{"formula": "SnGeS2", "sg": "Pmn21", "xc": "r2SCAN+rVV10 and r2SCAN", "electron Fröhlich coupling constant": 0.514, "polaron binding energy for electrons [meV]": 18, "polaron mass for electrons [m_e]": 0.39, "dimensionless Fröhlich hole–phonon coupling constant": 0.581, "h⁺ polaron binding energy [meV]": 20, "hole polaron effective mass [m_e]": 0.46}